HfTa2WO10 in P4mm, tetragonal; HSE; lowest optical phonon at the zone centre (negative if imaginary): 52.87 cm⁻¹
Mg8Zn2Al in Immm, orthorhombic; r²SCAN; colour CIELAB (L*): 93; colour CIELAB (a*): 0.00; colour CIELAB (b*): -1; colour CIELAB (C*): 1
Ti2FeRh4AlB2 in P4/mbm; r²SCAN; density: 8.47 g/cm³; cohesive energy: 6.01 eV/atom; states at Fermi level: 0.276 per eV per atom
Ba6AgP in P-31c, trigonal; r²SCAN; field gradient Vzz (Ba): -14.0 ×10²¹ V/m²; quadrupole coupling size (Ba): 79.6 MHz; highest NQR line (Ba): 39.9 MHz
CdGa4As4Se in R3m, rhombohedral, As(Se), optimal growth conditions for forming the defect; r²SCAN with HSE06 band edges; formation energy with Fermi level at valence band top (charge 0): 0.90 eV; formation energy with Fermi level at valence band top (charge -1): 0.94 eV
PdPtAuIn in Pmmm, orthorhombic; HSE; calculated band gap: 0.0 eV
FeCo6Ni2, (001) thin film, ~10 Å thick, indexed on the ordered crystal's axes, outermost Co replaced by Pd; GGA-PBEsol; mean distance to the nearest neighbour: 2.420 Å; height between the outermost atoms: 9.195 Å; distance from a replaced site to the nearest atom of the rest of the film: 2.404 Å
lanthanum silver oxysulfide (LaAgOS) in Pcca, orthorhombic; r²SCAN; field gradient Vzz (O): 0.66 ×10²¹ V/m²; field gradient's asymmetry (O): 0.33; quadrupole coupling size (O): 0.406 MHz; highest NQR line (O): 0.119 MHz; field gradient Vzz (S): -5.92 ×10²¹ V/m²; field gradient's asymmetry (S): 0.94
Ag5(BF4)2F4 in P-1; r²SCAN and HSE06; strongest infrared line: 1056 cm-1; strongest infrared line's intensity: 1619 km/mol; total infrared intensity: 5985 km/mol; highest polar longitudinal frequency: 1112 cm-1
Sr2Al2Si2PN5 in P1, triclinic; HSE; calculated band gap: 3.8 eV
Nb2As in Pnma; r²SCAN; unscreened plasma energy of free electrons: 3.97 eV; least unscreened plasma energy over polarisations: 3.59 eV; lowest plasmon: 21.11 eV; plasmonic quality −ε1/ε2 at 633 nm: 0.08; sunlight absorbed by an opaque piece: 38 %; daylight through a 10 nm film: 21 %
Li2CaIrCl8 in P-1, triclinic; HSE; sizes of the largest moments within atomic spheres (Ir): 0.56 μB
PdNi5 in P-6m2, hexagonal; HSE; calculated band gap: 0.0 eV
La4CoFeTi2Ge2N6 in P-4m2, tetragonal, double counting: fixed, bands: pbesol, kelvin: 600; PBEsol+DMFT at 600 K with a fixed double counting, paramagnetic; paramagnet's gap by DMFT: 0.0 eV; mass enhancement by DMFT: 1.82; electronic heat capacity coefficient γ by DMFT, per formula unit: 20.2 mJ/(mol K²); paramagnet's largest lasting local moment along one axis by DMFT: 1.02 μB; largest instantaneous local moment along one axis by DMFT: 2.00 μB
CaYAu6 in C2/m; r²SCAN; mean Bader charge (Ca): 1.43 e; mean Bader charge (Y): 1.86 e; mean Bader charge (Au): -0.55 e
MoRh3/CdZnTe2(001) contact; r²SCAN with HSE06 band edges (remark: this method failed its lab check); electron barrier: 1.28 eV; hole barrier: 0.19 eV